First-principles data

Formula, Symmetry, Theory, Remark, Result
SrIr4Al2Si2, P4/mmm, DFT (r2SCAN), -, cell volume 141.7 Å³; number of formula units Z 1
Ca2Al2(B2O5)(BO3)2, P-1, DFT (r2SCAN), -, cell volume (Z = 1) 183.7 Å³
SnCd2Zn2Te5, R3m, DFT (r2SCAN), -, "cell volume (hexagonal axes, 30 atoms) 1027 Å³"
HIrS2, R3m, MACE-MPA-0 (machine-learned potential), doubtful: it relaxed to a cell whose proportions differ from the given one's by over 8%, cell volume (hexagonal axes) 220.0 Å³; number of formula units Z 3
TaAg2Au8, Immm, DFT (r2SCAN), -, cell volume (22 atoms) 403.9 Å³
C17H14N2O, P-1, r2SCAN+rVV10, -, cell volume 646.0 Å³; number of formula units Z 2; volume per atom 9.500 Å³
As5P3O12, P1, DFT (LDA), -, cell volume 270.2 Å³; number of formula units Z 1
BaMgAgZn2, Imm2, DFT (r2SCAN), -, cell volume (Z = 2) 242.0 Å³; volume per atom 24.20 Å³
Cd3Zn3As4, P-42m, DFT (r2SCAN), -, cell volume 229.7 Å³; number of formula units Z 1; volume per atom 22.97 Å³
RuCo, R-3m, DFT-PBEsol, not the ground state, "cell volume (hexagonal axes, 6 atoms) 71.39 Å³"
Sr6MnSc(BO3)6, P-1, r2SCAN+U, -, cell volume 383.0 Å³; number of atoms in the cell 32; volume per atom 11.97 Å³
PtCu, Pm-3m, PW91, -, cell volume (Z = 1) 27.60 Å³
Li2BiCuI6, R3, r2SCAN+D4, -, "cell volume (hexagonal axes, 30 atoms) 1046 Å³"
KMo3Te3, P63/m, DFT (r2SCAN), -, cell volume (Z = 2) 383.0 Å³
Ra3Pd8, R3m, DFT (r2SCAN), -, cell volume (hexagonal axes) 765.6 Å³; number of formula units Z 3
LaYTa2O8, I-4, DFT (r2SCAN), -, cell volume 317.7 Å³; number of atoms in the cell 24; volume per atom 13.24 Å³
Zr2Co, I4/mcm, optB88-vdW, -, cell volume 218.5 Å³; number of atoms in the cell 12; volume per atom 18.21 Å³
HgSiF6 (mercury(II) hexafluorosilicate), R-3, PET-MAD-S 1.6 (machine-learned potential), -, "cell volume (hexagonal axes, 24 atoms) 300.4 Å³"
Se6BrCl2, Cm, r2SCAN+rVV10, -, cell volume (Z = 4) 954.7 Å³; volume per atom 26.52 Å³
Ni3AuN, Cmmm, DFT (r2SCAN), -, cell volume (Z = 4) 222.0 Å³
WSn2S5Te, P3m1, DFT (LDA), -, cell volume (9 atoms) 184.0 Å³; volume per atom 20.44 Å³
ZnZrN2, I4_1/amd, DFT (r2SCAN), -, cell volume (16 atoms) 185.6 Å³
Mg2IrO4, P2/m, SevenNet-0 (machine-learned potential), -, cell volume (Z = 1) 76.73 Å³
MoCo, Pmma, hybrid DFT (HSE06), -, cell volume (4 atoms) 49.62 Å³